Q: What does r2SCAN give for CaRh2Ga2 (#139)?
A: The energy above the hull (EAH) is 0.0 meV atom⁻¹, the cohesive energy (E_coh) is 4.51 eV atom⁻¹, the DOS at the Fermi level is 0.25 per eV per atom, the bare electronic specific heat coefficient γ is 2.90 mJ/(mol K²) and the density is 7.06 g/cc.

Task: estimate the r2SCAN result for ScPdIn (#189).
Answer: energy above the hull (EAH) 0.0 meV atom⁻¹, cohesive energy (E_coh) 4.32 eV atom⁻¹, DOS at the Fermi level 0.71 per eV per atom, bare electronic specific heat coefficient γ 5.01 mJ/(mol K²) and density 7.61 g/cc

Task: estimate the r²SCAN, harmonic result for La6Sn3O2 (I4/mmm).
Answer: edge wavenumber ratio ν_high/ν_low for the first gap in the r2SCAN lattice vibration spectrum (1 in the absence of a gap) 1.41, zero-point energy (ZPE) calculated with r2SCAN 24.2 meV atom⁻¹ and vib. entropy (298 K, r2SCAN) 452 J/(mol K)

Q: What does r2SCAN give for Ti6IrP2 (P-62m)?
A: The energy above the hull (EAH) is 91 meV atom⁻¹, the cohesive energy (E_coh) is 5.61 eV atom⁻¹, the DOS at the Fermi level is 0.74 per eV per atom, the bare electronic specific heat coefficient γ is 15.75 mJ/(mol K²), the density is 6.48 g/cc and the SOC-corrected formation energy is -0.948 eV atom⁻¹.

Q: What does r2SCAN give for Pd3InP (P1)?
A: The energy above the hull (EAH) is 83 meV atom⁻¹, the cohesive energy (E_coh) is 4.11 eV atom⁻¹, the DOS at the Fermi level is 0.25 per eV per atom, the bare electronic specific heat coefficient γ is 3.00 mJ/(mol K²) and the density is 9.19 g/cc.

Q: What does r2SCAN give for La2Mg17 (P63/mmc)?
A: The energy above the hull (EAH) is 0.0 meV atom⁻¹, the cohesive energy (E_coh) is 2.04 eV atom⁻¹, the DOS at the Fermi level is 0.43 per eV per atom, the bare electronic specific heat coefficient γ is 19.2 mJ/(mol K²) and the density is 2.44 g/cc.

Task: estimate the r2SCAN result for CuTa2Te4 (#6).
Answer: energy above the hull (EAH) 49 meV atom⁻¹, cohesive energy (E_coh) 4.46 eV atom⁻¹, DOS at the Fermi level 0.42 per eV per atom, bare electronic specific heat coefficient γ 6.86 mJ/(mol K²), density 8.99 g/cc and SOC-corrected formation energy -0.333 eV atom⁻¹

Q: What does PBEsol+DMFT give for Rh2NiAl(110) (#225) (t_film = 6.2 Å)?
A: The γ is 30.592 mJ/(mol K²).